DFT results

Formula & Symmetry & Functional & Result \\
\hline
Au1 Ge4 Ni2 & R3̄m, #166 & PBEsol + SOC & SC gap 0.025 meV; London penetration depth λL 41 nm; SC coherence length (ξ) 4500 nm; phonon-enhanced Sommerfeld coefficient 7.9 mJ/(K² mol of formula units); N_↑(EF) + N_↓(EF) 0.35 per eV per atom; ħω_p 5.7 eV \\
Y2HfN3 & P-3m1 & PBEsol + SOC & SC gap 0.037 meV; London penetration depth λL 44 nm; SC coherence length (ξ) 3600 nm; phonon-enhanced Sommerfeld coefficient 3.5 mJ/(K² mol of formula units); N_↑(EF) + N_↓(EF) 0.18 per eV per atom; ħω_p 5.3 eV \\
La6 Mg23 P1 & Fm3̄m, #225 & r2SCAN & SC gap 0.12 meV; London penetration depth λL 110 nm; SC coherence length (ξ) 260 nm; phonon-enhanced Sommerfeld coefficient 99 mJ/(K² mol of formula units); N_↑(EF) + N_↓(EF) 0.94 per eV per atom; ħω_p 2.2 eV \\
Ir1 Rh1 Sc1 Si2 & I4̄m2, #119 & r2SCAN & SC gap 0.016 meV; London penetration depth λL 51 nm; SC coherence length (ξ) 5000 nm; phonon-enhanced Sommerfeld coefficient 6.8 mJ/(K² mol of formula units); N_↑(EF) + N_↓(EF) 0.43 per eV per atom; ħω_p 4.5 eV \\
As2 La1 Ni2 & P4/nmm, #129 & r2SCAN & SC gap 0.69 meV; relative spread of SC gap values 150 %; London penetration depth λL 77 nm; SC coherence length (ξ) 72 nm; phonon-enhanced Sommerfeld coefficient 9.0 mJ/(K² mol of formula units); N_↑(EF) + N_↓(EF) 0.38 per eV per atom \\
P3 Pd3 Sr2 & Immm, #71 & r2SCAN & SC gap 0.028 meV; London penetration depth λL 74 nm; SC coherence length (ξ) 2900 nm; phonon-enhanced Sommerfeld coefficient 6.6 mJ/(K² mol of formula units); N_↑(EF) + N_↓(EF) 0.25 per eV per atom; ħω_p 3.1 eV \\
C11b Zr₂Pd & - & r2SCAN & SC gap 0.045 meV; London penetration depth λL 51 nm; SC coherence length (ξ) 1700 nm; phonon-enhanced Sommerfeld coefficient 6.0 mJ/(K² mol of formula units); N_↑(EF) + N_↓(EF) 0.60 per eV per atom; ħω_p 4.6 eV \\
Cu1 Ge2 Hf1 & P4/nmm, #129 & PBEsol + SOC & SC gap 0.064 meV; London penetration depth λL 50 nm; SC coherence length (ξ) 1300 nm; phonon-enhanced Sommerfeld coefficient 5.5 mJ/(K² mol of formula units); N_↑(EF) + N_↓(EF) 0.41 per eV per atom; ħω_p 4.7 eV \\